Computed values

Calculations on Ga$_2$AsSe (space group No. 123) with DFT-PBEsol yield a conventional cell volume (4 atoms) of 76.60 Å³. With PBE+rVV10L, we obtain for fcc Ti a conventional cell volume (4 atoms) of 68.66 Å³. With DFT (LDA), we obtain for K2S (space group Fm-3m) a conventional cell volume (Z = 4) of 371.2 Å³ and a volume per atom of 30.94 Å³. Calculations on hcp La with DFT-PBE yield a conventional cell volume of 78.92 Å³ and a number of atoms in the cell of 2.